DFT results

Formula; Symmetry; Method; Magnetization M [μB/atom]
CuMnO2F2; Cmmm; r2SCAN+U+rVV10; 0.0
Ni₄Fe₃; I4/mmm; r2SCAN; 1.6